Within DFT (r2SCAN), Y6Ni2Ag (space group Immm) is found to have a cell volume V (36 atoms) of 896.4 Å³ and a volume per atom of 24.90 Å³.
Within SOGGA, B2 AuMg (space group Pm-3m) is found to have a unit cell volume (2 atoms) of 34.20 Å³.
Within DFT (r2SCAN), BeO10Si2Zn4 (space group P21) is found to have a conventional cell volume (Z = 2) of 384.5 Å³.
As2MgO10Rb2W (space group P1) was studied in DFT (r2SCAN), where its cell volume equals 1002 Å³, its number of atoms in the cell equals 64 and its volume per atom equals 15.65 Å³.
Within DFT (r2SCAN), BO3Sb (space group R-3c) is found to have a conventional cell volume (hexagonal axes, 30 atoms) of 368.7 Å³ and a volume per atom of 12.29 Å³.
Within revPBE+D3, wurtzite HgS is found to have a unit-cell volume (Z = 2) of 102.4 Å³ and a volume per atom of 25.60 Å³.
Within hybrid DFT (HSE06), BaCdGaPt2 (space group I-4m2) is found to have a volume of the unit cell of 227.6 Å³, a number of formula units Z of 2 and a volume per atom of 22.76 Å³.
B2C4Mg (space group Cmcm) was studied in DFT (r2SCAN), where its volume of the unit cell (28 atoms) equals 191.0 Å³.
CdSb (space group Pbca) was studied in DFT (PBE), where its conventional cell volume equals 484.4 Å³, its number of formula units Z equals 8 and its volume per atom equals 30.28 Å³.
NNbTi3 (space group Pm-3m) was studied in DFT (r2SCAN), where its volume of the unit cell (Z = 1) equals 72.40 Å³.
cubic BaTiO3 (space group Pm-3m) was studied in DFT (PBEsol), where its unit cell volume equals 63.14 Å³ and its number of atoms in the cell equals 5.
O3SSi2 (space group C2) was studied in DFT (PBEsol), where its unit cell volume equals 200.0 Å³ and its number of formula units Z equals 2.